Task: estimate the EAM (force field) result for TaMoCo6 (P4/mmm).
Answer: volume of the unit cell (Z = 1) 98.12 Å³ and volume per atom 12.26 Å³

Task: estimate the optB88-vdW result for GeSSe3Sn (#156).
Answer: volume of the unit cell 148.3 Å³ and number of atoms in the cell 6

Task: estimate the MEAM (force field) result for the Ti-Pd compound TiPd2 (#139).
Answer: volume of the unit cell 90.67 Å³, number of formula units Z 2 and volume per atom 15.11 Å³

Q: What does GGA-PBEsol give for As2GaIn3P2 (#35)?
A: The volume of the unit cell is 405.2 Å³ and the number of formula units Z is 2.